First-principles data

- Ir/GaAs(100) contact: r2SCAN with HSE06 band edges (remark: this method failed a lab check: a barrier's change between two contacts on one III–V crystal; this method failed a lab check: a barrier's change between two nitrides or other such compounds on Si or Ge) electron injection barrier 0.74 eV, hole injection barrier 0.48 eV [experiment: Ir on GaAs: Schottky barrier for electrons 0.9 eV (film, 1e+16 carriers per cm³, MOCVD-grown GaAs, metal deposited in UHV, I-V)]